First-principles data

Calculations on SnZrS$_2$ (R$\bar{3}$m, No. 166) with PBEsol yield a cell volume V (hexagonal axes, 12 atoms) of 258.0 Å³.

With r2SCAN, we obtain for Sn$_4$Cd$_4$S$_4$TeSe$_3$ (Fmm2, No. 42) a cell volume V of 1585 Å³, a number of atoms in the cell of 64 and a volume per atom of 24.77 Å³.

Calculations on antifluorite dimagnesium germanide with LDA yield a cell volume V of 255.5 Å³ and a number of formula units Z of 4.

Calculations on LaNi2B2C (I4/mmm) with PBE yield a cell volume V (Z = 2) of 142.0 Å³.